Computed values

compound  symmetry  system  functional  remark  result
ordered Hg0.2Cd0.8S  R3m  holes  r2SCAN + SOC  The undoped crystal's own electrons and holes change the coefficient by 10 μV/K or more up to 10¹⁸ per cm³ at 900 K, and the second set's often at heavier doping and lower temperature too. Those values hang on the gap, and on giving electrons and holes the same relaxation time. r2SCAN usually makes a gap too narrow. HSE06 gives these bands a gap of 1.54 eV  thermopower at room temperature for a doping level of 1e+18 cm⁻³ 552 μV K⁻¹; thermopower at room temperature for a doping level of 1e+19 cm⁻³ 354 μV K⁻¹; thermopower at room temperature for a doping level of 1e+20 cm⁻³ 162 μV K⁻¹; thermopower at room temperature for a doping level of 1e+21 cm⁻³ 41 μV K⁻¹
Au3 Ti2 Zr3  P63/mcm  -  r2SCAN  -  net magnetic moment μ 0.22 Bohr magnetons per atom